First-principles data

When InZrSi<sub>2</sub> [P4/mmm, No. 123] is calculated with PET-OMAD-S (machine-learned potential), the volume of the conventional unit cell is 71.12 Å³ and the number of formula units Z is 1.
We ran r2SCAN+U on TiCu<sub>2</sub>O<sub>4</sub> [I4<sub>1</sub>/amd, No. 141] and found that its unit-cell volume (28 atoms) is 313.3 Å³.
When ZrSiC<sub>2</sub> [P6<sub>3</sub>mc, No. 186] is calculated with HSE06, the volume of the unit cell is 105.8 Å³ and the number of formula units Z is 2.
When Na2PdS2 [Immm] is calculated with r2SCAN+D3(BJ), the unit-cell volume is 191.0 Å³ and the number of formula units Z is 2.